## ZnMg2Cl6 (P-31m, No. 162)
r2SCAN+rVV10 results
hole effective mass in the ab plane: 3.4 m0
hole effective mass along the c axis: 2.1 m0

## MoTaO4 (Cmmm, No. 65)
r2SCAN+U results
effective hole mass parallel to b: 1.4 m0
hole effective mass along the c axis: 3.1 m0
a-axis hole effective mass: 3.3 m0

## C20H12Cl2N2Pd (P-1, No. 2)
r2SCAN+rVV10 results
hole mass 11° off [10−1]: 7.8 m0
hole mass 27° off [101]: 16 m0
hole effective mass at 2° from the normal to the ac plane: 41 m0

## Y3VO5(OH)3 (P21/m)
r2SCAN+U results
hole band mass in a direction inclined at 2° to [100]: 8.6 m0
effective hole mass parallel to b: 18 m0

## In2SrBa2As4 (C2/m, No. 12)
r2SCAN+rVV10 results
m* of holes at 3° from the c-axis: 0.30 m0
hole effective mass m_h* at 3° from the (100) normal: 1.1 m0
effective hole mass parallel to b: 2.0 m0

## TlSb4F13 (I-4, No. 82)
r²SCAN results
hole effective mass in the ab plane: 6.7 m0
hole effective mass along the c axis: 5.4 m0

## Ba6Mn5O15 (R32)
r2SCAN+U results
hole effective mass along the c axis: 17 m0

## VMnCa2O6 (P21/m, No. 11)
r2SCAN+U results
hole band mass in a direction inclined at 18° to [100]: 2.7 m0
effective hole mass parallel to b: 4.8 m0
m_h* (18° from c*): 9.2 m0

## C17H15BrO4 (P-1, No. 2)
r2SCAN+rVV10 results
hole mass 12° off [110]: 3.3 m0
hole mass 12° off [1−1−1]: 30 m0

## CsTiSe3 (P-1)
r2SCAN+rVV10 results
hole mass 15° off [101]: 0.59 m0
hole effective mass at 10° from the b axis: 1.6 m0
hole mass 20° off [11−1]: 6.8 m0

## W2Ba3O9 (R-3c, No. 167)
r²SCAN results
hole effective mass in the ab plane: 5.9 m0
hole effective mass along the c axis: 4.0 m0

## LaTeF (P63/mmc, No. 194)
r²SCAN results
hole effective mass in the ab plane: 0.86 m0
hole effective mass along the c axis: 1.1 m0

## NpBrCl2 (Cc, No. 9)
r2SCAN+rVV10 results
m_h* (10° from c*): 2.3 m0
effective hole mass parallel to b: 5.3 m0
hole band mass in a direction inclined at 10° to [100]: 19 m0

## C24H20N4 (I-42m, No. 121)
r2SCAN+rVV10 results
hole effective mass in the ab plane: 19 m0

## Pa2MnMgO8 (C2, No. 5)
r²SCAN results
m_h* (15° from c*): 3.3 m0
hole band mass in a direction inclined at 15° to [100]: 5.0 m0
effective hole mass parallel to b: 6.7 m0

## Sr3Cr2O8 (C2)
r2SCAN+U results
hole band mass in a direction inclined at 3° to [100]: 2.8 m0
effective hole mass parallel to b: 5.7 m0
m_h* (3° from c*): 14 m0

## MnFrAtO6 (P312, No. 149)
r2SCAN+U results
hole effective mass in the ab plane: 21 m0

## La2LiAsO6 (C2/m, No. 12)
r²SCAN results
hole band mass in a direction inclined at 11° to [100]: 1.4 m0
effective hole mass parallel to b: 1.7 m0
m_h* (11° from c*): 3.7 m0

## V2FeO6 (C2/c, No. 15)
r2SCAN+U results
hole effective mass along the c axis: 9.4 m0

## C7H7N13O7 (P-1)
r2SCAN+rVV10 results
hole mass 3° off [1−1−1]: 1.3 m0
hole mass 20° off [110]: 19 m0
hole mass 8° off [1−11]: 35 m0

## Na4KGeAs3 (Pnma, No. 62)
r2SCAN+rVV10 results
effective hole mass parallel to b: 0.62 m0
a-axis hole effective mass: 2.8 m0
hole effective mass along the c axis: 6.8 m0

## Cs2RbIF6 (P-1)
r²SCAN results
hole band mass in a direction inclined at 12° to [100]: 3.8 m0
hole effective mass at 15° from the b axis: 8.0 m0

## Ag8BaS5 (P21/m, No. 11)
r²SCAN results
m_h* (5° from c*): 0.57 m0
effective hole mass parallel to b: 0.68 m0
hole band mass in a direction inclined at 5° to [100]: 0.88 m0

## Pu2LiRbSe4 (Cmcm, No. 63)
r2SCAN+rVV10 results
a-axis hole effective mass: 2.0 m0
hole effective mass along the c axis: 3.9 m0